Calculated properties

Sr₂TiNbO₆ in P4/mmm by r2SCAN => volume of the conventional unit cell 125.8 Å³, number of formula units Z 1
cobalt monoboride (CoB) in Cmcm by HISS => volume of the conventional unit cell (8 atoms) 58.91 Å³
wurtzite cadmium(II) sulfide by LDA => volume of the conventional unit cell 97.73 Å³, number of formula units Z 2
YSc₄CO₄ in I4/m by r2SCAN => volume of the conventional unit cell 240.2 Å³, number of formula units Z 2
Au2CdTe2 in P21/m by PBEsol => volume of the conventional unit cell 237.3 Å³, number of atoms in the cell 10
WMoN in R3m by PBEsol => volume of the conventional unit cell (hexagonal axes, Z = 3) 106.7 Å³
MgZnSn2P4O16 in C2/m by r2SCAN => volume of the conventional unit cell (48 atoms) 549.3 Å³
titanium (Ti) in R3̄m by CHGNet 0.3.0 (machine-learned potential) => volume of the conventional unit cell (hexagonal axes) 157.2 Å³, number of atoms in the cell 9, volume per atom 17.46 Å³
lithium selenate (Li₂SeO₄) in P4₁22 by MACE-MPA-0+D3(BJ) (machine-learned potential) => volume of the conventional unit cell 278.2 Å³, number of formula units Z 4, volume per atom 9.937 Å³
GeSiO4 in I-4 by PET-OMat-S (machine-learned potential) => volume of the conventional unit cell 191.4 Å³, number of formula units Z 2
Sr₃CaO₁₂ in C2 by MACE-MPA-0 (machine-learned potential) => volume of the conventional unit cell 455.0 Å³, number of atoms in the cell 32, volume per atom 14.22 Å³
Y₂CBr₂ in P3̄m1 by r²SCAN+rVV10 => volume of the conventional unit cell 118.5 Å³, number of atoms in the cell 5
cubic lead titanium oxide by PBE => volume of the conventional unit cell (5 atoms) 62.28 Å³
Sr₁₆PtSn₇O₃₂ in P2/m by r²SCANh => volume of the conventional unit cell 819.8 Å³, number of formula units Z 1
FeCo₃ in Pmm2 by SevenNet-l3i5 (machine-learned potential) => volume of the conventional unit cell (Z = 1) 43.75 Å³, volume per atom 10.94 Å³
Ni2Cu3Al5 in P4/mmm by PBE => volume of the conventional unit cell (Z = 1) 128.4 Å³